Calculated properties

graţianite (MnBi2S4) by r2SCAN+rVV10 → total spin moment 0.00 μB/formula unit
HgGa4P4Se in R3m by HSE06+D3 → total spin moment 0.00 μB/formula unit
NiCdPd10 in C2/m by r2SCAN+rVV10 (remark: another spin order may be lower) → total spin moment 3.61 μB/formula unit
GaInS3 in Cmc2_1 by rev-vdW-DF2 → total spin moment 0.00 μB/formula unit
CuAl2O4 in C2/m by r2SCAN+U+rVV10 → total spin moment 0.00 μB/formula unit
AuCr2FeO4 in C2/m by PBE (remark: another spin order may be lower) → total spin moment 9.00 μB/formula unit
Ti2CoSe4 in C2/m by r2SCAN → total spin moment 0.00 μB/formula unit
InCo2Tb in Pmma by r2SCAN (remark: 4f moments left out; the magnetic order is undecided) → total spin moment 0.00 μB/formula unit